First-principles data

crystal & space group & theory & remark & result \\
\hline
Sc$_3$AlN$_4$ & Pm$\bar{3}$m, cubic & PET-MAD-S 1.6 (machine-learned potential) & - & unit-cell volume (8 atoms) 85.24 Å³ \\
Sr$_2$IrO$_4$ & I4/mmm, tetragonal & DFT (LDA) & doubtful & unit cell volume (Z = 2) 187.0 Å³ \\
In$_2$RuO$_6$ & P4$_2$/mnm, tetragonal & DFT (r2SCAN) & - & conventional cell volume (Z = 2) 219.4 Å³ \\
Cs$_2$Al$_2$P$_2$S & C2/m, monoclinic & PBEsol+D3(BJ) & - & cell volume V (14 atoms) 361.5 Å³ \\
GeSi$_2$O$_6$ & C222, orthorhombic & DFT-PBEsol & - & conventional cell volume 262.9 Å³; number of atoms in the cell 18 \\
BePaRh3 & Pm-3m & DFT (r2SCAN) & - & unit cell volume 75.25 Å³; number of formula units Z 1; volume per atom 15.05 Å³ \\
Tl$_2$CdSnTe$_4$ & I$\bar{4}$2m, tetragonal & hybrid DFT (HSE06) & - & unit cell volume (Z = 2) 687.5 Å³ \\
Heusler FeCo$_2$Ge & - & MACE-MPA-0 (machine-learned potential) & - & unit cell volume (Z = 4) 188.5 Å³; volume per atom 11.78 Å³ \\
NbMo$_3$ & Fm$\bar{3}$m, cubic & DFT-PBEsol & - & cell volume V 252.7 Å³; number of atoms in the cell 16 \\
Zr$_5$HfN$_6$ & Pmmm, orthorhombic & DFT-PBEsol & - & volume of the unit cell (Z = 1) 140.6 Å³ \\
rock-salt KF & - & r²SCAN0 & - & cell volume V (8 atoms) 148.6 Å³ \\
TaGe2 & P4/nmm & r²SCAN+SOC & - & unit-cell volume 101.3 Å³; number of formula units Z 2 \\
La$_2$TiZnBi$_2$O$_2$ & P$\bar{4}$m2, tetragonal & DFT-PBEsol & - & volume of the conventional unit cell (8 atoms) 172.8 Å³; volume per atom 21.60 Å³ \\
SnGe$_2$S$_3$Se$_3$ & P31m, trigonal & PBE+D3(BJ) & - & unit cell volume (Z = 1) 198.2 Å³; volume per atom 22.02 Å³ \\
GeTaNbO$_6$ & P4$_2$nm, tetragonal & PET-OMat-S (machine-learned potential) & - & volume of the unit cell (18 atoms) 230.0 Å³ \\
Ir$_2$CoZn & R3m, rhombohedral & MACE-MPA-0 (machine-learned potential) & - & volume of the conventional unit cell (hexagonal axes, 12 atoms) 164.0 Å³ \\
Ba$_2$SmReO$_6$ & Fm$\bar{3}$m, cubic & DFT (r2SCAN) & - & unit cell volume (Z = 4) 610.4 Å³ \\
BaMnGe & P4/nmm & SevenNet-l3i5 (machine-learned potential) & doubtful: it relaxed to a cell whose proportions differ from the given one's by over 8% & unit cell volume 180.9 Å³; number of formula units Z 2; volume per atom 30.14 Å³ \\
rhombohedral Sb & - & rSCAN & - & cell volume (hexagonal axes) 190.8 Å³; number of atoms in the cell 6 \\
ZnMoN2 & P63/mmc & DFT-PBEsol & - & volume of the unit cell 77.11 Å³; number of formula units Z 2; volume per atom 9.638 Å³ \\
Zr2NbIr2 & Immm & DFT (r2SCAN) & - & cell volume (Z = 2) 191.8 Å³ \\
Co & Fm$\bar{3}$m, cubic & DFT (LDA) & - & cell volume (4 atoms) 40.00 Å³; volume per atom 10.00 Å³ \\
RbNaCdSe$_2$ & Cccm, orthorhombic & vdW-DF-cx & - & unit cell volume (Z = 4) 600.3 Å³ \\
Cs$_2$Sr$_2$PAs & P4mm, tetragonal & DFT (r2SCAN) & - & unit cell volume 241.7 Å³; number of formula units Z 1; volume per atom 40.29 Å³ \\